C14H10ClNO3S (P-1) | r²SCAN+rVV10 | conventional cell volume (60 atoms): 622.8 Å³ | volume per atom: 10.38 Å³
NbTaLu2O8 (I-4) | BLYP | conventional cell volume: 305.4 Å³ | number of atoms in the cell: 24 | volume per atom: 12.72 Å³
LiCsBrCl (P4/nmm) | r²SCAN+rVV10 | conventional cell volume: 237.4 Å³ | number of formula units Z: 2 | volume per atom: 29.67 Å³
Al3CuIr2Hf3 (P-62m) | PET-OMat-S (machine-learned potential) | conventional cell volume (9 atoms): 152.1 Å³
hexagonal CdSe | DFT (PBE) | conventional cell volume (Z = 2): 120.3 Å³
Ba4PdTaO8 (Cmmm) | r2SCAN meta-GGA | conventional cell volume: 451.1 Å³ | number of formula units Z: 2
B3N2P (P3m1) | DFT (PBEsol) | conventional cell volume (Z = 1): 45.86 Å³ | volume per atom: 7.643 Å³
cubic TiBaO3 (Pm-3m) | HSE06 hybrid DFT | conventional cell volume: 62.90 Å³ | number of formula units Z: 1 | volume per atom: 12.58 Å³
Co2MnGe (Fm-3m) | revTPSS | conventional cell volume: 180.8 Å³ | number of atoms in the cell: 16
SnMoS4 (Cmmm) | DFT (PBEsol) | conventional cell volume (12 atoms): 249.4 Å³
BeGeAs2 (R3m) | PET-OMat-S (machine-learned potential) | conventional cell volume (hexagonal axes): 244.7 Å³ | number of formula units Z: 3
ZnMgO2 (P4/mmm) | r2SCAN meta-GGA | conventional cell volume: 38.13 Å³ | number of formula units Z: 1